DFT results

r2SCAN+rVV10 run on tetragonal U2CN in I41/amd finished: conventional cell volume = 240.2 Å³, number of atoms in the cell = 16, volume per atom = 15.01 Å³
rev-vdW-DF2 run on rhombohedral BaCu in R-3m finished: conventional cell volume (hexagonal axes) = 413.4 Å³, number of atoms in the cell = 12